DFT results

Calculations on AgScCr2O8·2H2O (space group P-1) with r²SCAN (remark: without LO-TO splitting) yield a top optical phonon of 3464 cm-1.
With r²SCAN+U, we obtain for UTiF6 (space group Immm) a mean Bader basin volume (U) of 20.8 Å³, a mean Bader basin volume (Ti) of 8.2 Å³ and a mean Bader basin volume (F) of 17.3 Å³.
With r²SCAN, we obtain for amorphous Mg70Zn27Ag3 (remark: a learned potential made the glass; this method failed its lab check) a total thermal conductivity (600 K) of 31.4 W/(m K).
With r²SCAN, we obtain for In$_{4}$PtY$_{5}$ (space group No. 123) an electrons per atom (filled shells, Y 4d) of 2.1, a band centre from the Fermi level (filled shells, Y 4d) of -2.24 eV, an electrons per atom (filled shells, Pt 5d) of 9.0, a band centre from the Fermi level (filled shells, Pt 5d) of -3.56 eV, an electrons per atom (filled shells, In 5s) of 1.2 and a band centre from the Fermi level (filled shells, In 5s) of -5.85 eV.
With r²SCAN, we obtain for Pt$_{4}$La$_{3}$Ge$_{4}$ (space group No. 71) an electrons per atom (filled shells, Ge 4s) of 1.4, a band centre from the Fermi level (filled shells, Ge 4s) of -9.04 eV, an electrons per atom (filled shells, Ge 4p) of 2.9 and a band centre from the Fermi level (filled shells, Ge 4p) of -3.25 eV.
Calculations on Zr$_{2}$As$_{3}$Se (space group No. 99) with r²SCAN yield a permittivity at 633 nm (ε1) of 9.5 and a permittivity at 633 nm (ε2) of 20.
Calculations on Zn$_{3}$Cd$_{2}$Se$_{3}$Te$_{2}$ (space group No. 8) with r²SCAN yield a hole mass (harmonic mean over directions) of 0.261 m_e.
With r²SCAN+rVV10, we obtain for C$_{36}$H$_{12}$F$_{4}$N$_{4}$ (space group No. 2) an energy of formation of -0.01 eV/atom.
Calculations on SnZn$_{2}$SrSi (space group No. 107) (fixed SrZn$_{2}$GaSi cell) with GGA-PBEsol yield a density of states within about 0.2 eV of the Fermi level of 0.298 states/eV per atom, a Drude plasma energy (mean over directions) of 4.236 eV, a Drude plasma energy (in the basal plane) of 4.575 eV, a Drude plasma energy (along c) of 3.460 eV, a resistivity times mean free path, ρλ (mean over directions) of 21.82 10⁻¹⁶ Ω m² and a resistivity times mean free path, ρλ (in the basal plane) of 19.97 10⁻¹⁶ Ω m².
Calculations on conduction-band electrons in Mo$_{3}$BaO$_{10}$ (space group No. 14) with r²SCAN + SOC yield a highest power factor over relaxation time (300 K) of 11 ×10¹⁰ W/(m K² s), a highest power factor over relaxation time (600 K) of 18 ×10¹⁰ W/(m K² s) and a highest power factor over relaxation time (900 K) of 20 ×10¹⁰ W/(m K² s).
With r²SCAN, we obtain for Cu$_{2}$Mg$_{2}$Ca$_{3}$As$_{4}$ (space group No. 164) a calculated least direct gap of 1.07 eV.
Calculations on ordered MgTe$_{0.8}$Se$_{0.2}$ (space group No. 156) with HSE06 yield a calculated least direct gap of 2.71 eV.
With GGA-PBEsol, we obtain for SnSe (space group No. 194) (fixed SnS cell) a density of states within about 0.2 eV of the Fermi level of 0.250 states/eV per atom and a mean Fermi velocity of 7.584 10⁵ m/s.
Calculations on SnSr$_{2}$Se$_{3}$ (space group No. 71) with r²SCAN+rVV10 yield an electron density of states mass of 0.99 m_e, an effective density of conduction states at 300 K of 2.5e+19 per cm³, a distance to the next conduction band of 1.24 eV, a hole mass of 0.38 m_e, a hole density of states mass of 3.0 m_e and an effective density of valence states at 300 K of 1.3e+20 per cm³.
With revPBE+D3, we obtain for K2O2 (space group Cmce) an energy of formation of -1.12 eV/atom. As measured, it has a formation enthalpy of -496 kJ/mol (298 K).
With r²SCAN+U, we obtain for Ni$_{3}$TeO$_{8}$ (space group No. 3) a magnetisation of 0.39 T and a spin polarisation at Fermi level of 98 %.
Calculations on V$_\text{S}$ in berndtite (SnS$_{2}$) (space group No. 164) (in the growth limit that most favours this defect) with r²SCAN+rVV10 with HSE06 band edges (remark: further charges may be stable) yield a formation energy with Fermi level in mid gap of 1.29 eV.
Calculations on the (10-11) surface of AgSbO3 (space group R-3c) (slab: large) with the study of adsorption in HSE06 (starting from r²SCAN's structures) yield an adsorption energy of OH by HSE06 of 0.71 eV.
With r²SCAN+rVV10, we obtain for CrP$_{2}$N$_{5}$ (space group No. 44) a largest atomic moment of 0.87 μB, a magnetisation of 0.00 T and a lead of parallel spins over the best other order of -114 meV per magnetic atom.
With r²SCAN+U, we obtain for Co$_{2}$Ge$_{3}$O$_{8}$ (space group No. 12) an energy above hull of 44 meV/atom and a density of 5.66 g/cm³. Experiment gives Co2Ge3O8 (ordered spinel, P4332) a density of 5.51 g/cm³ (X-ray density).
With r²SCAN, we obtain for the 99Ru Mössbauer effect in RuMn$_{2}$Sc$_{3}$Ge$_{3}$ (space group No. 38) an isomer shift against Ru metal (Ru) of -0.38 mm/s, a quadrupole coupling (Ru) of 0.22 mm/s, a field gradient Vzz (Ru) of 2.90 ×10²¹ V/m² and a field gradient's asymmetry (Ru) of 0.11.
Calculations on VZrHf$_{2}$N$_{4}$ (space group No. 47) with GGA-PBEsol yield a volume of 10.9 Å³/atom.
With r²SCAN+rVV10, we obtain for C4H12O10Sr (space group P-1) a hole mass (at 17° from [101]) of 2.7 m_e and a hole mass (at 11° from [10−1]) of 9.2 m_e.
Calculations on V$_\text{Sr}$ in rock-salt SrSe with r²SCAN+rVV10 with HSE06 band edges yield a transition level above valence band (-1/-2) of 0.98 eV and a transition level below conduction band (-1/-2) of 2.08 eV.